Q: What does r2SCAN+rVV10, harmonic give for the cesium rubidium silver antimonide Cs$_{2}$Rb$_{3}$AgSb$_{2}$ [R$\bar{3}$m, rhombohedral]?
A: The maximum phonon frequency (r2SCAN) is 197 cm-1, the r2SCAN imaginary soft-mode frequency (most negative value, 0 if none) is 0 cm-1, the lowest Γ-point optical phonon frequency (r2SCAN, negative if imaginary) is 11 cm-1, the Rb phonon band center from r2SCAN is 65 cm-1 and the average force constant of the Rb atoms from the r2SCAN meta-GGA is 24 N/m.